BiP₈Cl₃ in Cm, #8 was studied in r²SCAN+rVV10, where its unit cell volume equals 629.5 Å³ and its number of atoms in the cell equals 24.

ScCoSi in Pnma, #62 was studied in PBE, where its unit cell volume equals 175.7 Å³ and its number of formula units Z equals 4.

Nb4B2SnTe in P-6m2 was studied in LDA, where its unit cell volume equals 127.6 Å³ and its number of atoms in the cell equals 8.

Within PET-OMAD-S (machine-learned potential), tungsten mononitride in P6₃mc, #186 is found to have a unit cell volume of 46.02 Å³ and a number of atoms in the cell of 4.

Within HSE03, rock salt titanium(IV) carbide in Fm-3m, #225 is found to have a unit cell volume of 79.90 Å³, a number of formula units Z of 4 and a volume per atom of 9.988 Å³.

Within BEEF-vdW, CaTi₂O₄ in Cmcm, #63 is found to have a unit cell volume (28 atoms) of 309.6 Å³.

beta-V2O5 in P21/m was studied in optB88-vdW, where its unit cell volume (14 atoms) equals 161.6 Å³.

Hg4SrAs2 in R-3m was studied in PBEsol, where its unit cell volume (hexagonal axes) equals 512.9 Å³, its number of atoms in the cell equals 21 and its volume per atom equals 24.42 Å³.

NiIr₃Ge₄ in Pm, #6 was studied in r²SCAN, where its unit cell volume (Z = 1) equals 120.9 Å³.

BeZnS₂ in P-4m2, #115 was studied in PET-OMat-S (machine-learned potential), where its unit cell volume (4 atoms) equals 68.77 Å³.

Pb₂TeS in P4/mmm, #123 was studied in LDA, where its unit cell volume equals 114.3 Å³ and its number of formula units Z equals 1.

dilithium oxide in Fm-3m, #225 was studied in r²SCANh, where its unit cell volume (12 atoms) equals 94.68 Å³.

FePt₂Pd in P4/mmm, #123 was studied in EAM (force field), where its unit cell volume equals 55.45 Å³ and its number of formula units Z equals 1.

fcc nickel was studied in LDA, where its unit cell volume equals 40.09 Å³ and its number of atoms in the cell equals 4.

Within PBE, lithium aluminum diselenide in Cm, #8 is found to have a unit cell volume (Z = 2) of 190.4 Å³ and a volume per atom of 23.80 Å³.

C13H11ClF3NO2 in P-1 was studied in r²SCAN+rVV10, where its unit cell volume equals 607.6 Å³ and its number of atoms in the cell equals 62.

Ca2Mg2GeSi in P-6m2 was studied in r²SCAN, where its unit cell volume equals 138.8 Å³ and its number of atoms in the cell equals 6.

cubic spinel MgV₂O₄ was studied in r²SCAN+D3(BJ)-ATM (remark: not the ground state), where its unit cell volume (Z = 8) equals 586.6 Å³.

MgCdO₂ in Pna2₁, #33 was studied in r²SCAN, where its unit cell volume equals 221.6 Å³ and its number of formula units Z equals 4.

Mg₃BPb in Pm-3m, #221 was studied in PBEsol, where its unit cell volume (5 atoms) equals 99.31 Å³.

Hf2GaO in Cm was studied in HSE06, where its unit cell volume (Z = 2) equals 123.3 Å³ and its volume per atom equals 15.41 Å³.

MnFeN₂ in P-4m2, #115 was studied in r²SCAN, where its unit cell volume equals 43.16 Å³, its number of atoms in the cell equals 4 and its volume per atom equals 10.79 Å³.

Fe₉(PO₄)₈ in P-1, #2 was studied in r²SCAN+U, where its unit cell volume equals 630.1 Å³, its number of atoms in the cell equals 49 and its volume per atom equals 12.86 Å³.

Within r²SCAN, Ca3Au7Si4 in C2/m is found to have a unit cell volume of 535.4 Å³ and a number of atoms in the cell of 28.